- ZrAgIn [P6_3/mmc, no. 194]: r²SCAN electron occupation of the 5p subshell per indium atom 2.6, occupied In 5p band centre relative to EF -2.58 eV
- NiFeCr4S8 [F-43m]: r²SCAN real part ε1 of the complex permittivity for 633 nm light 8.2, imaginary part of the dielectric function at 633 nm 8.4
- ordered PdGa0.75Al0.25 [R3, no. 146]: r²SCAN (remark: metallic, and in good metals electrons carry most of the heat) Pugh's ratio B/G 2.56, longitudinal wave velocity 5.00 km/s, transverse wave speed cT 2.54 km/s, average acoustic velocity 2.84 km/s, T_Debye 346 K, minimum lattice thermal conductivity κ_min 0.94 W m⁻¹ K⁻¹
- Y2RuGeSi [C2/m, no. 12]: r²SCAN net magnetization 0.05 Bohr magnetons per atom